First-principles data

Calculations on LaYO₂(O₂) (space group Cm) with r2SCAN meta-GGA yield a strongest Raman line of 853 cm-1, a strongest Raman line percent of area of 57, a strongest Raman line efficiency of 590 ×10⁻⁹ per cm per sr, a total Raman efficiency of 1000 ×10⁻⁹ per cm per sr and a mean electronic permittivity of 4.04.